Formula & Symmetry & System & Functional & G0W0 quasiparticle band gap (r2SCAN starting point) [eV] & Minimum spin-conserving direct band gap (r2SCAN+G0W0) [eV] & Exchange splitting of the conduction band minimum from G0W0 on top of r2SCAN [eV] & Valence band edge spin splitting (G0W0 on r2SCAN) [eV] \\
\hline
AlBO$_{4}$V & No. 62 & start: r²SCAN & G₀W₀@r²SCAN & 4.68 & 4.80 & 0.00 & 0.00 \\